First-principles data

## monoclinic Ti2Mo2N3 (space group #12)
MACE-MPA-0 (machine-learned potential) results
lowest optical phonon at the zone centre (negative if imaginary): 77.21 cm⁻¹

## rhombohedral FrCr(CO3)2 (space group #148)
r2SCAN+U results
hole mass (in the ab plane): 4.5 m_e
hole mass (along c): 24 m_e

## titanium nitride (100) on top of copper (111)
r2SCAN+rVV10 results
work of separation: 1.82 J/m²
shortest distance across: 2.11 Å
contact potential: -2.09 eV

## monoclinic CsRb2TlBr4 (space group #10)
r2SCAN+rVV10 results
electrons per atom (filled shells, Tl 6p): 0.8
electrons per atom (filled shells, Br 4p): 5.7
band centre from the valence band top (filled shells, Br 4p): -0.91 eV

## tetragonal ScNb2Si2 (space group #127)
r2SCAN results
quadrupole coupling size (Nb): 10.7 MHz
highest NQR line (Nb): 1.68 MHz
field gradient Vzz (Si): 1.40 ×10²¹ V/m²
field gradient's asymmetry (Si): 0.45

## rhombohedral Ta2Cr3Mn (space group #166)
r2SCAN results
states at the Fermi level per eV per atom of its element (Ta 5d): 0.53
states at the Fermi level per eV per atom of its element (Cr 3d): 0.84
states at the Fermi level per eV per atom of its element (Mn 3d): 0.92

## trigonal BaAlSiH (space group #156)
r2SCAN results
rms displacement at 298 K (H, c): 0.139 Å
rms displacement at 298 K (H, perpendicular to c): 0.153 Å

## HfTi3N4 (space group Pm-3m)
r2SCAN results
remark: without LO-TO splitting
highest zone-center phonon: 625 cm⁻¹

## tetragonal TaRu3 (space group #139)
r2SCAN results
superconducting temperature at other mu star (0.10): 7.5 K
superconducting temperature at other mu star (0.16): 4.1 K

## BaCaSn (space group Pnma)
HSE06 with spin–orbit coupling results
undoped conductivity over relaxation time (c, 300 K): 1.5e-05 ×10¹⁸ per Ω m s
undoped conductivity over relaxation time (c, 600 K): 0.011 ×10¹⁸ per Ω m s
undoped conductivity over relaxation time (c, 900 K): 0.12 ×10¹⁸ per Ω m s

## Ti7Sn3O20 (space group Cmmm)
HSE06 results
calculated least direct gap: 3.30 eV
calculated band gap with spin-orbit coupling: 3.30 eV
calculated least direct gap with spin-orbit coupling: 3.30 eV

## rhombohedral RbAgBr2 (space group #166)
r2SCAN results
static dielectric constant: 8.0

## monoclinic C5H9N3 (space group #14)
r2SCAN+rVV10 results
electron density of states mass: 3.9 m_e
effective density of conduction states at 300 K: 1.9e+20 per cm³
distance to the next conduction band: 0.00 eV
hole mass: 5.5 m_e
hole density of states mass: 7.3 m_e
effective density of valence states at 300 K: 4.9e+20 per cm³

## tetragonal NaAuC2 (space group #123), (001) plane strained biaxially by +1%
GLLB-SC results
calculated band gap: 3.11 eV

## Sc3CuN (space group Imma)
r2SCAN results
formation energy: -1.00 eV per atom

## CaY2F8 (space group P4/mmm)
r2SCAN results
nearest neighbours (Y–F): 2.28 Å
nearest neighbours (Ca–F): 2.36 Å